Zr2S3Se (Pm) | r2SCAN+D3(BJ) | unit cell volume (6 atoms): 140.8 Å³
Ag1 Sn4 (Ccce) | HSE06 | unit cell volume: 512.7 Å³ | number of atoms in the cell: 20
O6 Ti1 Y2 Zn1 (R-3) | PBEsol | unit cell volume (hexagonal axes, Z = 3): 344.5 Å³
F3 K1 O3 Os1 (R3) | r2SCAN+rVV10 | unit cell volume (hexagonal axes): 339.1 Å³ | number of atoms in the cell: 24 | volume per atom: 14.13 Å³
Ga1 S3 Sb1 (C2/m) | LDA | unit cell volume (20 atoms): 434.8 Å³ | volume per atom: 21.74 Å³
B1 scandium phosphide | PBEsol | unit cell volume: 145.0 Å³ | number of formula units Z: 4
Ag2 Al5 Li1 (R-3m) | r2SCAN | unit cell volume (hexagonal axes): 387.4 Å³ | number of formula units Z: 3
SnSSe (P21/m) | PET-OMat-S+D3(BJ) (machine-learned potential) | unit cell volume (6 atoms): 146.1 Å³ | volume per atom: 24.35 Å³
Co1 Rb1 Se2 (C2/c) | r2SCAN+rVV10 | unit cell volume (16 atoms): 449.4 Å³
LaSc2S4I (P4/mmm) | PBEsol | unit cell volume: 238.0 Å³ | number of atoms in the cell: 8
Pd2 Sc1 Zn3 (P6/mmm) | HSE06 | unit cell volume (Z = 1): 97.97 Å³
Ag4 Pt1 (Im-3m) | PBE | unit cell volume (Z = 2): 230.5 Å³
Sc2ZrCdB4 (P-6m2) | r2SCAN | unit cell volume (Z = 1): 106.1 Å³ | volume per atom: 13.26 Å³
PbCaZnS3 (Cmcm) | r2SCAN | unit cell volume: 562.8 Å³ | number of formula units Z: 4
Mn2 V5 Zn3 (P4/nmm) | r2SCAN | unit cell volume (20 atoms): 276.8 Å³
Al1 B14 Li1 (Imma) | r2SCAN | unit cell volume: 489.6 Å³ | number of formula units Z: 4
zinc-blende SiGe | OFR2 | unit cell volume (8 atoms): 168.4 Å³ | volume per atom: 21.05 Å³
Ni3ZnO4 (Pm-3n) | PET-OMat-S (machine-learned potential) | unit cell volume (16 atoms): 158.4 Å³
MnP-type platinum monogermanide (Pnma) | B3LYP | unit cell volume (Z = 4): 138.6 Å³ | volume per atom: 17.33 Å³
SnO2 (P3121) | PET-OMAD-S (machine-learned potential) | unit cell volume: 148.3 Å³ | number of atoms in the cell: 9
Mg4 O5 Zn1 (I4/m) | HSE06+D3 | unit cell volume: 181.2 Å³ | number of formula units Z: 2
YTaGe2 (Pmc21) | MACE-MPA-0 (machine-learned potential) | unit cell volume: 154.0 Å³ | number of formula units Z: 2 | volume per atom: 19.25 Å³
YScSe2 (P-3m1) | r2SCAN | unit cell volume (4 atoms): 90.00 Å³
NdAu2Si2 (I4/mmm) | MACE-MPA-0 (machine-learned potential) (remark: not the ground state) | unit cell volume: 194.5 Å³ | number of formula units Z: 2
beta-cuprous chloride | GFN1-xTB (tight binding) | unit cell volume: 83.66 Å³ | number of atoms in the cell: 4
B2 Ta1 Ti1 (Amm2) | PBEsol | unit cell volume (Z = 2): 85.70 Å³ | volume per atom: 10.71 Å³
Hf1 S8 Ti1 Zr2 (C2/m) | r2SCAN | unit cell volume: 542.4 Å³ | number of formula units Z: 2
magnesium gallium selenide (I-42m) | r2SCAN+rVV10 | unit cell volume (14 atoms): 347.9 Å³
Nb4Mn4Ni4Zn3Ga (P-43m) | HISS | unit cell volume: 208.1 Å³ | number of formula units Z: 1 | volume per atom: 13.01 Å³
C1 N2 Ti3 (P-3m1) | r2SCAN | unit cell volume (6 atoms): 58.17 Å³
Se5 Si1 Y5 (C2/m) | PET-MAD-S 1.6 (machine-learned potential) | unit cell volume: 584.1 Å³ | number of atoms in the cell: 22
K1 La1 S4 Si1 (P21) | r2SCAN+rVV10 | unit cell volume: 355.6 Å³ | number of atoms in the cell: 14